Simulation summary

Crystal, Symmetry, Method, Remark, Total magnetic moment [μB/formula unit]
Ti3Te, I4/mcm, r²SCAN, -, 0.00
Zn3CoTe4, P-4m2, r2SCAN+rVV10, -, 0.00
VOF, Pnma, r²SCAN, -, 2.00
BiGa2FeO6, R3, TASK, not the ground state, 5.0
Ba8In8O19, Cm, r2SCAN+rVV10, -, 0.00
Co3Ni4Cu, I4/mmm, r²SCAN, -, 8.46
ReAlGe, I4mm, r²SCAN, -, 0.00
Li5MgAlSi, R3m, r²SCAN, -, 0.00